Computed values

Within r2SCAN+rVV10, C4H6CdO2S4 (space group C2/c, No. 15) is found to have a maximum phonon wavenumber of 3154 1/cm, a DOS-weighted average phonon frequency ω_av of 898 1/cm, a T_D derived from the average phonon frequency of 1722 K, a largest phonon DOS gap of 1540 1/cm, a zero-point energy of 166.9 meV per atom and a heat capacity per unit mass at constant volume and 298 K of 0.675 J/(g K).
Sc6As3P2S (space group C2/m, No. 12) was studied in DFT-r2SCAN, where its average net Bader charge per Sc atom equals 1.69 e, its average net Bader charge per As atom equals -1.69 e, its average net Bader charge per P atom equals -1.80 e and its average net Bader charge per S atom equals -1.48 e.